Calculated properties

Ti2VZn (P4/mmm, tetragonal) by PBEsol => unit cell volume (4 atoms) 59.38 Å³, volume per atom 14.85 Å³
AlGaSb2 (P3m1, trigonal) by r2SCAN+D3(BJ)-ATM => volume of the unit cell 115.2 Å³, number of formula units Z 1, volume per atom 28.80 Å³
LiAsO3 (Pnna, orthorhombic) by r2SCANh => cell volume (Z = 4) 176.8 Å³
Au (I4/mmm, tetragonal) by r2SCAN => cell volume V 35.60 Å³, number of atoms in the cell 2, volume per atom 17.80 Å³
LiV2F6 (P42/mnm) by r2SCAN => unit cell volume (18 atoms) 200.7 Å³
La4BiAsSe2 (P2/m, monoclinic) by r2SCAN+rVV10 => cell volume (8 atoms) 243.8 Å³
Al2ScZn (F-43m, cubic) by PBEsol => unit cell volume (16 atoms) 269.5 Å³
SrPbZn2O2S2 (P3m1, trigonal) by rev-vdW-DF2 => cell volume 155.0 Å³, number of atoms in the cell 8, volume per atom 19.38 Å³
SnO2 (P6_222, hexagonal) by MS2 => cell volume (9 atoms) 204.4 Å³, volume per atom 22.71 Å³
CsCl-type RuSi (Pm-3m, cubic) by r2SCAN => unit-cell volume 24.70 Å³, number of formula units Z 1
Ca6SeS5 (C2/m) by r2SCAN => unit cell volume (24 atoms) 568.8 Å³, volume per atom 23.70 Å³
Cs2AgPdF6 (Fm-3m, cubic) by r2SCAN => conventional cell volume 688.4 Å³, number of atoms in the cell 40, volume per atom 17.21 Å³
SnSe2 (Fd-3m, cubic) by r2SCAN => unit-cell volume 1308 Å³, number of atoms in the cell 48
Mg2SnSiN4 (Pm) by PBE => unit cell volume 101.0 Å³, number of atoms in the cell 8
SrAu5 (P6/mmm) by PBE => unit cell volume (6 atoms) 131.3 Å³
zinc-blende SnC (F-43m, cubic) by PBE => unit cell volume 131.0 Å³, number of formula units Z 4
Mo2ReSSe5 (Cm) by rVV10 => unit cell volume 371.3 Å³, number of formula units Z 2
LaScS2 (P4/mmm, tetragonal) by rev-vdW-DF2 => unit cell volume 87.72 Å³, number of atoms in the cell 4, volume per atom 21.93 Å³
ordered GeBr1.5Cl0.5 (P2_1, monoclinic) by optB86b-vdW => cell volume 348.4 Å³, number of atoms in the cell 12, volume per atom 29.03 Å³
LiBa3Sc2GaAs2O5 (I-4m2, tetragonal) by r2SCANh => volume of the unit cell 498.1 Å³, number of formula units Z 2
RuCoPbO6 (P-31c, trigonal) by PBEsol => unit cell volume 215.2 Å³, number of formula units Z 2
Au4InSn2Sb (Pmm2, orthorhombic) by PBEsol => unit cell volume 171.1 Å³, number of formula units Z 1
In2TeSe (R3m, rhombohedral) by PBE+D3(BJ) => unit cell volume (hexagonal axes) 385.4 Å³, number of formula units Z 3
LaOsH6 (R-3m) by r2SCAN => volume of the unit cell (hexagonal axes) 229.8 Å³, number of atoms in the cell 24